Compound, Space group, System, Functional, Remark, Result
monoclinic Ti(SeO3)2, No. 14, "vanadium substitutional on Ti, at the defect's most favorable μ limit", r2SCAN with HSE06 band edges, -, "defect formation energy ΔH_D,q (q = +1, E_F = E_V) -1.77 eV; defect formation energy ΔH_D,q (q = 0, E_F = E_V) 0.17 eV; defect formation energy ΔH_D,q (q = -1, E_F = E_V) 2.98 eV"
high-temperature barium metagermanate, -, "Cl substitutional on O, Wyckoff position 4a at (0.24, 0.62, 0.68), chemical potentials most favourable to the defect", r2SCAN with HSE06 band edges, -, "defect formation energy ΔH_D,q (q = +1, E_F = E_V) -1.47 eV; defect formation energy ΔH_D,q (q = 0, E_F = E_V) 2.34 eV; defect formation energy ΔH_D,q (q = -1, E_F = E_V) 5.56 eV"
tetragonal CuZn2GaS4, No. 121, "antisite Zn on the Ga sublattice, at the defect's most favorable μ limit", r2SCAN with HSE06 band edges, -, "defect formation energy ΔH_D,q (q = 0, E_F = E_V) 1.11 eV; defect formation energy ΔH_D,q (q = -1, E_F = E_V) 1.23 eV"
hexagonal Sr3Ta6Si4O26, No. 189, "Sr vacancy, at the defect's most favorable μ limit", r2SCAN with HSE06 band edges, -, "defect formation energy ΔH_D,q (q = +2, E_F = E_V) 1.28 eV; defect formation energy ΔH_D,q (q = +1, E_F = E_V) 1.65 eV; defect formation energy ΔH_D,q (q = -2, E_F = E_V) 5.59 eV"
HP3-silicon(IV) sulfide, -, "Si self-interstitial, at the defect's most favorable μ limit", r2SCAN with HSE06 band edges, -, "defect formation energy ΔH_D,q (q = -2, E_F = E_V) 9.34 eV; defect formation energy ΔH_D,q (q = -3, E_F = E_V) 14.27 eV"
BeZnSi2P4, I-4, "Zn on Be's site, in the growth that favours it most", r2SCAN with HSE06 band edges, -, "defect formation energy ΔH_D,q (q = 0, E_F = E_V) 0.02 eV"
cubic Mg6SnO8, No. 225, "antisite Mg on the Sn sublattice, at the defect's most favorable μ limit", r2SCAN with HSE06 band edges, "further charges may be stable; The perfect crystal gains by a distortion that a defect or a carrier set off in another calculation, so it is probably unstable at 0 K, and these numbers are for the undistorted form", "defect formation energy ΔH_D,q (q = -1, E_F = E_V) 4.01 eV; defect formation energy ΔH_D,q (q = -2, E_F = E_V) 6.60 eV"
orthorhombic Sr3As4, No. 43, "Si substitutional on As, 16b lattice site, (x, y, z) = (0.09, 0.5, 0.0), growth limit where this defect forms most easily", r2SCAN+rVV10 with HSE06 band edges, -, "defect formation energy ΔH_D,q (q = +1, E_F = E_V) 1.39 eV; defect formation energy ΔH_D,q (q = 0, E_F = E_V) 1.60 eV; defect formation energy ΔH_D,q (q = -1, E_F = E_V) 2.22 eV"
indium mononitride, -, "C substitutional on N, in equilibrium with the host's decomposition products", r2SCAN with HSE06 band edges, further charges may be stable, "defect formation energy ΔH_D,q (q = +1, E_F = E_V) 3.24 eV; defect formation energy ΔH_D,q (q = 0, E_F = E_V) 3.17 eV; defect formation energy ΔH_D,q (q = -1, E_F = E_V) 3.89 eV"
CsTmZnTe3, Cmcm, "N on Te's site, site 8f at 0 0.38 0.55, in the growth that favours it most", r2SCAN+rVV10 with HSE06 band edges, further charges may be stable, "defect formation energy ΔH_D,q (q = +1, E_F = E_V) 2.32 eV; defect formation energy ΔH_D,q (q = -1, E_F = E_V) 2.54 eV"
aluminium arsenide, -, "As self-interstitial, at the defect's most favorable μ limit", r2SCAN with HSE06 band edges, further charges may be stable, "defect formation energy ΔH_D,q (q = +3, E_F = E_V) 2.28 eV; defect formation energy ΔH_D,q (q = +2, E_F = E_V) 2.54 eV; defect formation energy ΔH_D,q (q = +1, E_F = E_V) 2.62 eV; defect formation energy ΔH_D,q (q = 0, E_F = E_V) 3.59 eV; defect formation energy ΔH_D,q (q = -1, E_F = E_V) 4.74 eV"
MgCdSe2, P3m1, "V on Mg's site, in the growth that favours it most", r2SCAN+rVV10 with HSE06 band edges, -, "defect formation energy ΔH_D,q (q = +3, E_F = E_V) 0.46 eV; defect formation energy ΔH_D,q (q = +2, E_F = E_V) -0.06 eV; defect formation energy ΔH_D,q (q = +1, E_F = E_V) -0.25 eV; defect formation energy ΔH_D,q (q = 0, E_F = E_V) 1.21 eV; defect formation energy ΔH_D,q (q = -1, E_F = E_V) 4.49 eV"